DFT results

formula  symmetry  case  functional  remark  result
Ge7Si9(1-20) surface  P1, no. 1  top layer Ge4Si4, then Ge3Si5, from the bulk band edges  HSE06  -  surface EA 4.0 eV
Er(ClO4)3·H2O  P-1, no. 2  -  HSE06  4f levels left out  calculated E_g 7.7 eV
Sr2CuO3  Immm, no. 71  -  SOGGA  -  DOS within ~0.4 eV of E_F 0.130 states/eV per atom
NdGa3(BO3)4  R32, no. 155  point defect Ga_Nd  r2SCAN with HSE06 band edges  further charges may be stable  photoluminescence linewidth at room temperature for recombination of a valence-band hole with the defect in charge state -2 0.80 eV